r2SCAN gives Sr2AgIn6 in C2/m a conventional cell volume of 494.5 Å³, a number of formula units Z of 2 and a volume per atom of 27.47 Å³.

r2SCAN gives tetragonal MnWO₄ in I4₁md, #109 a unit cell volume (Z = 4) of 275.5 Å³.